Calculated properties

Q: What does GGA-PBEsol give for tetragonal Ba₂In₂O₅ (P4/mmm, tetragonal)?
A: The bulk modulus is 105 GPa.

Task: estimate the r²SCAN+rVV10 result for tetragonal BaTe₃ (P-42₁m, tetragonal).
Answer: bulk modulus 29 GPa

Task: estimate the r²SCAN result for orthorhombic Ti₂S (Pnma, orthorhombic).
Answer: bulk modulus 141 GPa

Q: What does PET-OMat-S (machine-learned potential) give for tetragonal MoIr₂Zn (P4/mmm, tetragonal)?
A: The bulk modulus is 236 GPa.